GdRh2In [P4/mmm] | DFT-r2SCAN | E_form -0.76 eV atom⁻¹
CsRh5Se8 [C2/m] | DFT-r2SCAN | E_form -0.63 eV atom⁻¹
WRe2Pt2C2 [P63/mmc] | DFT-r2SCAN | E_form -0.06 eV atom⁻¹
Y2MgAg3 [P-3m1] | DFT-r2SCAN | E_form -0.29 eV atom⁻¹
Sr2Pd [I4/mcm] | DFT-PBEsol | E_form -0.38 eV atom⁻¹
YHfCu [P4/nmm] | DFT (LDA) (remark: doubtful: it includes the strain energy of another functional's geometry) | E_form -0.07 eV atom⁻¹
Mn2NiPdAl4 [Pmmm], 1 + 1 superlattice | DFT (LDA) | E_form -0.48 eV atom⁻¹
SrYZn2 [P4/mmm] | DFT-r2SCAN | E_form -0.23 eV atom⁻¹
rock-salt ScN | revPBE | E_form -1.75 eV atom⁻¹; vs measured: formation enthalpy -1.48 eV/atom (298 K)
Li2ScUS4 [P2/m] | DFT-r2SCAN | E_form -1.86 eV atom⁻¹
C8H13NO5S [Cmc21] | r2SCAN+rVV10 | E_form -0.40 eV atom⁻¹
Ag2CuRhF6 [P21/c] | DFT-r2SCAN | E_form -1.46 eV atom⁻¹
CsNiInCl6 [P312] | r2SCAN+U+rVV10 | E_form -1.48 eV atom⁻¹
InAlS3 [R3c] | DFT-PBEsol | E_form -0.81 eV atom⁻¹
Te4AsP3Se2 [Cm] | rVV10 | E_form 0.08 eV atom⁻¹
MoTe3O9 [R-3] | r2SCAN+rVV10 | E_form -1.43 eV atom⁻¹
La2AuZn3 [Pmm2] | DFT-r2SCAN | E_form -0.55 eV atom⁻¹
CaMg4Ir [Pmma] | DFT-r2SCAN | E_form -0.27 eV atom⁻¹
In4AlAs5 [Imm2] | DFT-HSE06 | E_form -0.41 eV atom⁻¹
Ba2Zn2ClF7 [P21/m] | DFT-r2SCAN | E_form -3.27 eV atom⁻¹
Ba4Zn2O [P4/nmm] | DFT-PBEsol | E_form -0.80 eV atom⁻¹
AuPdSb [F-43m] | PET-OMat-S (machine-learned potential) | E_form -0.07 eV atom⁻¹
BiGaSeO6 [P312] | DFT-PBEsol | E_form -1.21 eV atom⁻¹
MgSc3O [Cmmm] | SevenNet-0 (machine-learned potential) | E_form -1.31 eV atom⁻¹